Computed values

| Crystal | Space group | Theory | Result |
|---|---|---|---|
| GeBiSbTe4 | #11 | rev-vdW-DF2 | unit cell volume (Z = 2) 446.2 Å³ |
| BeCdSSe | Pmm2 | PET-OMAD-S (machine-learned potential) | unit cell volume 81.52 Å³; number of formula units Z 1 |
| RuIr8 | I4/mmm | DFT (PBEsol) | unit cell volume (18 atoms) 251.9 Å³ |
| ZrAg$_{3}$B$_{2}$ | P6/mmm | DFT (PBE) | unit cell volume 88.02 Å³; number of atoms in the cell 6 |
| CsK$_{2}$I$_{3}$ | P$\bar{3}$m1 | r2SCAN meta-GGA | unit cell volume 294.3 Å³; number of formula units Z 1; volume per atom 49.06 Å³ |
| TaV$_{3}$Ni$_{4}$ | Pmm2 | MS0 | unit cell volume 98.58 Å³; number of formula units Z 1; volume per atom 12.32 Å³ |
| HfTi$_{2}$Zn$_{3}$ | P4/mmm | r2SCAN meta-GGA | unit cell volume (Z = 1) 96.24 Å³; volume per atom 16.04 Å³ |
| Y4SiSb2Br | I4/mmm | r2SCAN meta-GGA | unit cell volume 446.9 Å³; number of formula units Z 2 |
| KLuTe$_{2}$ | R$\bar{3}$m | DFT (PBEsol) | unit cell volume (hexagonal axes) 399.1 Å³; number of atoms in the cell 12 |
| Rb$_{3}$K$_{3}$OTe$_{2}$ | Fmm2 | DFT-LDA | unit cell volume 1163 Å³; number of atoms in the cell 36 |
| ε-dititanium nitride | P4$_{2}$/mnm | SevenNet-l3i5 (machine-learned potential) | unit cell volume (Z = 2) 74.69 Å³ |
| CrPt$_{8}$Cu$_{2}$ | C2/m | r2SCAN meta-GGA | unit cell volume (22 atoms) 319.7 Å³ |
| Ti$_{3}$Si | I4/mmm | BEEF-vdW | unit cell volume (8 atoms) 125.4 Å³; volume per atom 15.67 Å³ |
| PtAu7 | Fm-3m | DFT (PBE) | unit cell volume 563.6 Å³; number of formula units Z 4 |
| NiO (nickel oxide) | P4$_{2}$/mmc | SevenNet-0 (machine-learned potential) | unit cell volume 46.50 Å³; number of formula units Z 2 |
| Ni$_{5}$CoS$_{8}$ | F$\bar{4}$3m | r2SCAN meta-GGA | unit cell volume (56 atoms) 847.8 Å³ |